Calculated properties

Mg2B2O5 (No. 2), conduction electrons / HSE06+SOC / peak τ-scaled power factor σS²/τ at 300 K: 3.0 ×10¹⁰ W/(m K² s) / peak τ-scaled power factor σS²/τ at 600 K: 8.3 ×10¹⁰ W/(m K² s) / peak τ-scaled power factor σS²/τ at 900 K: 15 ×10¹⁰ W/(m K² s)
SrTeS2 (No. 15), conduction electrons / r²SCAN+SOC (remark: The undoped crystal's own electrons and holes change the coefficient by 10 μV/K or more up to 10¹⁸ per cm³ at 900 K, and the second set's often at heavier doping and lower temperature too. Those values hang on the gap, and on giving electrons and holes the same relaxation time. r2SCAN usually makes a gap too narrow. HSE06 gives these bands a gap of 1.45 eV) / (S²σ/τ)_max at T = 300 K subject to abs(S) ≥ 100 μV/K: 5.9 ×10¹⁰ W/(m K² s) / (S²σ/τ)_max at T = 600 K subject to abs(S) ≥ 100 μV/K: 40 ×10¹⁰ W/(m K² s)
Cs2PtC2 (P-3m1), electrons / HSE06+SOC / (S²σ/τ)_max at T = 300 K subject to abs(S) ≥ 100 μV/K: 5.6 ×10¹⁰ W/(m K² s)
Ba2YNbO6 (No. 87), hole carriers / r²SCAN+SOC / peak τ-scaled power factor σS²/τ at 300 K: 35 ×10¹⁰ W/(m K² s) / peak τ-scaled power factor σS²/τ at 600 K: 57 ×10¹⁰ W/(m K² s) / peak τ-scaled power factor σS²/τ at 900 K: 67 ×10¹⁰ W/(m K² s)
SrZnOTe (No. 186), conduction electrons / HSE06+SOC / peak τ-scaled power factor σS²/τ at 300 K: 19 ×10¹⁰ W/(m K² s) / peak τ-scaled power factor σS²/τ at 600 K: 53 ×10¹⁰ W/(m K² s) / peak τ-scaled power factor σS²/τ at 900 K: 85 ×10¹⁰ W/(m K² s)
Hg2ZnS3 (Cmc21), holes / HSE06+SOC / peak τ-scaled power factor σS²/τ at 300 K: 8.0 ×10¹⁰ W/(m K² s) / peak τ-scaled power factor σS²/τ at 600 K: 27 ×10¹⁰ W/(m K² s) / peak τ-scaled power factor σS²/τ at 900 K: 47 ×10¹⁰ W/(m K² s)
BaTiOF4 (No. 57), hole carriers / r²SCAN+SOC / peak τ-scaled power factor σS²/τ at 300 K: 14 ×10¹⁰ W/(m K² s) / peak τ-scaled power factor σS²/τ at 600 K: 21 ×10¹⁰ W/(m K² s) / peak τ-scaled power factor σS²/τ at 900 K: 23 ×10¹⁰ W/(m K² s)
Ca2PtO4 (Cmmm), holes / HSE06+SOC / peak τ-scaled power factor σS²/τ at 300 K: 11 ×10¹⁰ W/(m K² s) / peak τ-scaled power factor σS²/τ at 600 K: 25 ×10¹⁰ W/(m K² s) / peak τ-scaled power factor σS²/τ at 900 K: 33 ×10¹⁰ W/(m K² s)
ZnGeO3 (No. 62), conduction electrons / r²SCAN+SOC / peak τ-scaled power factor σS²/τ at 300 K: 2.1 ×10¹⁰ W/(m K² s) / peak τ-scaled power factor σS²/τ at 600 K: 5.7 ×10¹⁰ W/(m K² s) / peak τ-scaled power factor σS²/τ at 900 K: 10 ×10¹⁰ W/(m K² s)
Sr2PdTiO6 (No. 87), conduction electrons / r²SCAN+SOC (remark: The undoped crystal's own electrons and holes change the coefficient by 10 μV/K or more up to 10¹⁸ per cm³ at 900 K, and the second set's often at heavier doping and lower temperature too. Those values hang on the gap, and on giving electrons and holes the same relaxation time. r2SCAN usually makes a gap too narrow. HSE06 gives these bands a gap of 2.27 eV) / peak τ-scaled power factor σS²/τ at 300 K: 25 ×10¹⁰ W/(m K² s) / peak τ-scaled power factor σS²/τ at 600 K: 61 ×10¹⁰ W/(m K² s) / peak τ-scaled power factor σS²/τ at 900 K: 91 ×10¹⁰ W/(m K² s)
cubic SrSnO3, conduction electrons / HSE06+SOC / peak τ-scaled power factor σS²/τ at 300 K: 2.0 ×10¹⁰ W/(m K² s) / peak τ-scaled power factor σS²/τ at 600 K: 5.6 ×10¹⁰ W/(m K² s) / peak τ-scaled power factor σS²/τ at 900 K: 10 ×10¹⁰ W/(m K² s)
wurtz-stannite AgCd2GaS4, conduction electrons / HSE06+SOC / peak τ-scaled power factor σS²/τ at 300 K: 1.7 ×10¹⁰ W/(m K² s) / peak τ-scaled power factor σS²/τ at 600 K: 4.8 ×10¹⁰ W/(m K² s) / peak τ-scaled power factor σS²/τ at 900 K: 8.5 ×10¹⁰ W/(m K² s)
Ba2Mg3F10 (C2/m), holes / HSE06+SOC (remark: The holes are so heavy that they may hop rather than move in bands, which the calculation assumes) / peak τ-scaled power factor σS²/τ at 300 K: 2.7 ×10¹⁰ W/(m K² s) / peak τ-scaled power factor σS²/τ at 600 K: 3.0 ×10¹⁰ W/(m K² s)
AgGaTeSe (No. 24), conduction electrons / r²SCAN+SOC (remark: The undoped crystal's own electrons and holes change the coefficient by 10 μV/K or more up to 10¹⁸ per cm³ at 900 K, and the second set's often at heavier doping and lower temperature too. Those values hang on the gap, and on giving electrons and holes the same relaxation time. r2SCAN usually makes a gap too narrow. HSE06 gives these bands a gap of 1.18 eV) / (S²σ/τ)_max at T = 900 K subject to abs(S) ≥ 100 μV/K: 5.8 ×10¹⁰ W/(m K² s)
TlF3 (No. 62), conduction electrons / HSE06+SOC / peak τ-scaled power factor σS²/τ at 300 K: 2.4 ×10¹⁰ W/(m K² s) / peak τ-scaled power factor σS²/τ at 600 K: 6.6 ×10¹⁰ W/(m K² s) / peak τ-scaled power factor σS²/τ at 900 K: 12 ×10¹⁰ W/(m K² s)
In8As7P (No. 216), hole carriers / r²SCAN+SOC (remark: The undoped crystal's own electrons and holes change the coefficient by 10 μV/K or more up to 10¹⁸ per cm³ at 300 K, up to 10¹⁹ at 600 K and up to 10¹⁹ at 900 K, and the second set's often at heavier doping and lower temperature too. Those values, of which some even have their sign reversed, hang on the gap, and on giving electrons and holes the same relaxation time. r2SCAN usually makes a gap too narrow. HSE06 gives these bands a gap of 0.47 eV) / (S²σ/τ)_max at T = 300 K subject to abs(S) ≥ 100 μV/K: 5.8 ×10¹⁰ W/(m K² s) / (S²σ/τ)_max at T = 600 K subject to abs(S) ≥ 100 μV/K: 27 ×10¹⁰ W/(m K² s)
MgS (F-43m), holes / r²SCAN+SOC / peak τ-scaled power factor σS²/τ at 300 K: 30 ×10¹⁰ W/(m K² s) / peak τ-scaled power factor σS²/τ at 600 K: 74 ×10¹⁰ W/(m K² s) / peak τ-scaled power factor σS²/τ at 900 K: 110 ×10¹⁰ W/(m K² s)
CuPS3 (No. 136), hole carriers / r²SCAN+SOC (remark: The undoped crystal's own electrons and holes change the coefficient by 10 μV/K or more up to 10¹⁸ per cm³ at 900 K, and the second set's often at heavier doping and lower temperature too. Those values hang on the gap, and on giving electrons and holes the same relaxation time. r2SCAN usually makes a gap too narrow) / peak τ-scaled power factor σS²/τ at 300 K: 12 ×10¹⁰ W/(m K² s) / peak τ-scaled power factor σS²/τ at 600 K: 26 ×10¹⁰ W/(m K² s) / peak τ-scaled power factor σS²/τ at 900 K: 32 ×10¹⁰ W/(m K² s)
BaMo2TeO9 (No. 4), conduction electrons / r²SCAN+SOC (remark: The electrons are so heavy that they may hop rather than move in bands, which the calculation assumes) / peak τ-scaled power factor σS²/τ at 300 K: 10 ×10¹⁰ W/(m K² s) / peak τ-scaled power factor σS²/τ at 600 K: 9.7 ×10¹⁰ W/(m K² s) / peak τ-scaled power factor σS²/τ at 900 K: 8.0 ×10¹⁰ W/(m K² s)
Bi2Te3 (No. 160), conduction electrons / r²SCAN+SOC (remark: The undoped crystal's own electrons and holes change the coefficient by 10 μV/K or more up to 10¹⁸ per cm³ at 300 K, up to 10¹⁹ at 600 K and up to 10²⁰ at 900 K, and the second set's often at heavier doping and lower temperature too. Those values hang on the gap, and on giving electrons and holes the same relaxation time. r2SCAN usually makes a gap too narrow. HSE06 gives these bands a gap of 0.25 eV) / (S²σ/τ)_max at T = 600 K subject to abs(S) ≥ 100 μV/K: 11 ×10¹⁰ W/(m K² s)
Ti4SnO10 (No. 2), conduction electrons / HSE06+SOC / peak τ-scaled power factor σS²/τ at 300 K: 8.0 ×10¹⁰ W/(m K² s) / peak τ-scaled power factor σS²/τ at 600 K: 22 ×10¹⁰ W/(m K² s) / peak τ-scaled power factor σS²/τ at 900 K: 33 ×10¹⁰ W/(m K² s)
Sr2CaMoO6 (Fm-3m), electrons / r²SCAN+SOC / peak τ-scaled power factor σS²/τ at 300 K: 20 ×10¹⁰ W/(m K² s) / peak τ-scaled power factor σS²/τ at 600 K: 52 ×10¹⁰ W/(m K² s) / peak τ-scaled power factor σS²/τ at 900 K: 72 ×10¹⁰ W/(m K² s)
TiPtSi (Pnma), electrons / r²SCAN+SOC (remark: The undoped crystal's own electrons and holes change the coefficient by 10 μV/K or more up to 10²⁰ per cm³ at 300 K, up to 10²¹ at 600 K and up to 10²¹ at 900 K, and the second set's often at heavier doping and lower temperature too. Those values, of which some even have their sign reversed, hang on the overlap, and on giving electrons and holes the same relaxation time. HSE06 gives these bands no gap) / peak τ-scaled power factor σS²/τ at 300 K: 4.7 ×10¹⁰ W/(m K² s) / peak τ-scaled power factor σS²/τ at 600 K: 7.9 ×10¹⁰ W/(m K² s) / peak τ-scaled power factor σS²/τ at 900 K: 5.2 ×10¹⁰ W/(m K² s)
AgZnAsS3 (Cc), electrons / r²SCAN+SOC / peak τ-scaled power factor σS²/τ at 300 K: 18 ×10¹⁰ W/(m K² s) / peak τ-scaled power factor σS²/τ at 600 K: 40 ×10¹⁰ W/(m K² s) / peak τ-scaled power factor σS²/τ at 900 K: 51 ×10¹⁰ W/(m K² s)